Computed values

ZrRhPd [Cmmm] was studied in DFT-r2SCAN, where its states at the Fermi level equals 0.26 per eV per atom.